Simulation summary

[DFT-r2SCAN] Sc4CS3 in Pnnm: theoretical density = 3.59 g/cm³, decomposition energy ΔEd (compound minus competing phases) = 7 meV per atom, density of states at the Fermi level = 0.42 per eV per atom
[DFT-PBEsol] Nb7C6 in R-3: theoretical density = 7.79 g/cm³, decomposition energy ΔEd (compound minus competing phases) = 6 meV per atom, density of states at the Fermi level = 0.41 per eV per atom